Computed values

At the r2SCAN level, Ru₃OsTe₄Se₄ (C2/m, #12) shows a volume of the conventional unit cell of 504.8 Å³ and a number of formula units Z of 2.